DFT results

Task: estimate the r²SCAN+U result for yttrium nickel cobalt oxide (YNiCoO4) (P2_1/m).
Answer: crystal density 5.75 g cm⁻³

Q: What does DFT (r2SCAN) give for ordered HgAs1.5P0.5 (P2_1)?
A: The crystal density is 6.91 g cm⁻³ and the energy of cohesion is 2.12 eV atom⁻¹.

Q: What does DFT (r2SCAN) give for magnesium scandium nitride (Mg3ScN3) (R-3m)?
A: The crystal density is 3.14 g cm⁻³, the ΔE vs. competing phases is 93 meV per atom and the energy of cohesion is 4.55 eV atom⁻¹.

Q: What does DFT (r2SCAN) give for ordered Hf0.5Ti0.5Mn2 (R3m)?
A: The crystal density is 8.31 g cm⁻³, the energy of cohesion is 4.12 eV atom⁻¹ and the density of states at the Fermi energy is 0.63 per eV per atom.

Task: estimate the DFT-PBEsol result for Hf2Zr2MnFe3 intermetallic (P4/mmm) (superlattice, 4/4 stacking).
Answer: crystal density 10.46 g cm⁻³, mean distance to the closest neighbouring atom 2.685 Å, a 3.113 Å, c-axis lattice parameter 24.96 Å, mean interatomic distance between hafnium and its 8 nearest neighbouring atoms 2.692 Å and mean interatomic distance between zirconium and its 8 nearest neighbouring atoms 2.704 Å

Task: estimate the r²SCAN+rVV10 result for a-Se40Sb25As23Ge12 (remark: a learned potential made the glass).
Answer: volumetric mass density 4.98 g cm⁻³

Task: estimate the r²SCAN+rVV10 result for potassium neodymium titanium oxide (KNdTi2O6) (Fm-3m).
Answer: crystal density 5.35 g cm⁻³ and ΔE vs. competing phases 38 meV per atom

Q: What does r²SCAN+rVV10 give for CsSb5Te8 (C2/m)?
A: The crystal density is 5.81 g cm⁻³, the ΔE vs. competing phases is 20 meV per atom and the energy of cohesion is 2.74 eV atom⁻¹.

When AlF3 (R-3c) is measured, the cohesive energy is 5.35 eV per atom (heats of formation). When AlF3 (trigonal, R-3c) is measured, the density is 3.1 g/cm³.
Q: What does DFT (r2SCAN) give for aluminum fluoride (AlF3) (P-1)?
A: The crystal density is 3.19 g cm⁻³, the ΔE vs. competing phases is 26 meV per atom and the energy of cohesion is 5.40 eV atom⁻¹.

Measurements on Li5Ga4 (P-3m1) find a density of 3.8 g/cm³ (trigonal, X-ray diffraction).
Task: estimate the DFT (r2SCAN) result for Li5Ga4 intermetallic (P-3m1).
Answer: crystal density 3.91 g cm⁻³, ΔE vs. competing phases -4 meV per atom, energy of cohesion 2.50 eV atom⁻¹ and density of states at the Fermi energy 0.13 per eV per atom

Task: estimate the r²SCAN+rVV10 result for amorphous Al42Mg24Hf22Y12 oxide (remark: a learned potential made the glass).
Answer: volumetric mass density 5.21 g cm⁻³

Task: estimate the r²SCAN+rVV10 result for a-SiO2-MgO-GeO2 (37 mol% MgO and 6 mol% GeO2, balance SiO2) (remark: a learned potential made the glass).
Answer: mass per unit volume 2.762 g cm⁻³, Young's modulus 81.295 GPa, average cation coordination 4.242, average bond length 1.794 Å and E_form -2.876 eV atom⁻¹

Q: What does DFT (r2SCAN) give for W4Tc intermetallic (I4/m)?
A: The crystal density is 17.73 g cm⁻³, the ΔE vs. competing phases is 30 meV per atom, the energy of cohesion is 7.60 eV atom⁻¹ and the density of states at the Fermi energy is 0.66 per eV per atom.

Task: estimate the r²SCAN+rVV10 result for RbLi2Bi3Se3S3 (C2/m).
Answer: crystal density 5.37 g cm⁻³, ΔE vs. competing phases 28 meV per atom and energy of cohesion 3.26 eV atom⁻¹

Q: What does r²SCAN+rVV10 give for Ba12InC18H4 (C2/m)?
A: The crystal density is 4.43 g cm⁻³.

Task: estimate the DFT (r2SCAN) result for strontium manganese sulfide (SrMn3S4) (P2/c).
Answer: crystal density 3.32 g cm⁻³ and energy of cohesion 4.27 eV atom⁻¹